formula	space group	theory	remark	result
CuEu	P6<sub>3</sub>/mmc, No. 194	GGA-PBEsol	another spin order may be lower	magnetic moment 7.28 μB per formula unit
marcasite-type ruthenium ditelluride	-	r²SCAN	-	total spin moment 0.00 μB per formula unit
Co<sub>3</sub>Cr<sub>3</sub>Se<sub>8</sub>	R-3m, No. 166	r²SCAN	-	magnetic moment 3.00 μB per formula unit
AsMn<sub>16</sub>O<sub>31</sub>	Fmm2, No. 42	r²SCAN+U	-	total spin moment 25.00 μB/formula unit
GeO<sub>5</sub>SnSr	P-1, No. 2	r²SCAN+rVV10	-	net moment per formula unit 0.00 μB
B<sub>4</sub>CaHfRu<sub>6</sub>	Pmmm, No. 47	r²SCAN	-	net moment 0.00 μB/formula unit
B<sub>3</sub>LuO<sub>9</sub>Sr<sub>3</sub>	P6<sub>3</sub>, No. 173	HSE	-	net magnetic moment per formula unit 0.00 μB
Si<sub>2</sub>TiZr	Pmn2<sub>1</sub>, No. 31	r²SCAN	-	magnetic moment 0.00 μB/formula unit
FeMnNi<sub>2</sub>	Imm2, No. 44	GGA-PBEsol	-	magnetic moment 0.00 μB/formula unit
Co2Cr3O12	C222	r²SCAN+U	-	magnetic moment 0.00 μB/formula unit
O<sub>4</sub>Ti<sub>2</sub>V	C2/m, No. 12	HSE	-	net moment 0.00 μB per formula unit
HfO<sub>3</sub>Zn	R-3c, No. 167	HSE	-	net moment per formula unit 0.00 μB